Calculated properties

Within HSE06, EuPb2I6 [R-3m] is found to have a calculated smallest valence-to-conduction band separation at the same k-point of 2.21 eV.
Within GW (G₀W₀@r2SCAN), NbO2 [P21/c] is found to have a calculated smallest valence-to-conduction band separation at the same k-point of 1.24 eV, a spectral weight of the quasiparticle peak at the VBM of 0.69, a renormalisation factor Z at the conduction-band minimum of 0.73, a calculated SOC-corrected band gap of 0.88 eV and a calculated minimum vertical band gap in the presence of SOC of 1.24 eV. In the lab, NbO2 (I41/a) shows a band gap of 0.88 eV.
Within HISS, Zn2MoO7Te [P21] (single point on the r2SCAN geometry) is found to have a calculated smallest valence-to-conduction band separation at the same k-point of 5.39 eV.
half-Heusler SnRhTa was studied in HSE06, where its calculated smallest valence-to-conduction band separation at the same k-point equals 2.09 eV.
HgAg3F7 [Cm] was studied in HSE06, where its calculated smallest valence-to-conduction band separation at the same k-point equals 0.51 eV.
Ag6Au2Te3S [Imm2] was studied in HSE06, where its calculated smallest valence-to-conduction band separation at the same k-point equals 0.94 eV.
MnAgO2 [C2/m] was studied in HSE06, where its calculated smallest valence-to-conduction band separation at the same k-point equals 2.67 eV.
C18H16Cl2N2O10 [P-1] was studied in HSE06, where its calculated smallest valence-to-conduction band separation at the same k-point equals 2.83 eV and its calculated SOC-corrected band gap equals 2.81 eV.